DFT results

compound  space group  system  method  remark  solution energy referenced to the solute's elemental chemical potential [eV]
nickel disilicide (NiSi2)  Fm-3m, no. 225  dilute-limit Ca incorporation  r2SCAN meta-GGA  it replaces Si; with a chemical potential of -0.1 eV for the replaced atom  1.11
V3Te4  C2/m, no. 12  dilute-limit Mn incorporation  r2SCAN meta-GGA  it replaces V; with a chemical potential of -0.92 eV for the replaced atom  -0.82
WCo7  P-6m2  dilute Cu solute  r2SCAN meta-GGA  it replaces W; with a chemical potential of 0.0 eV for the replaced atom  -0.63
Hf2Ag  I4/mmm, no. 139  dilute-limit In incorporation  r2SCAN meta-GGA  it replaces Ag; with a chemical potential of -0.32 eV for the replaced atom  -0.61
CoGa3  P42/mnm, no. 136  dilute-limit Mn incorporation  r2SCAN meta-GGA  it replaces Co; with a chemical potential of -0.75 eV for the replaced atom  -0.36
chromium aluminium carbide MAX phase  -  dilute-limit Ge incorporation  r2SCAN meta-GGA  it replaces Al; with a chemical potential of -0.51 eV for the replaced atom  -0.08
Mn6Ge2B  P-62m, no. 189  dilute-limit Ga incorporation  r2SCAN meta-GGA  it replaces Ge; with a chemical potential of -0.48 eV for the replaced atom  -0.26
YSi2  P6/mmm  dilute Rh solute  r2SCAN meta-GGA  it replaces Si; with a chemical potential of 0.0 eV for the replaced atom  -3.13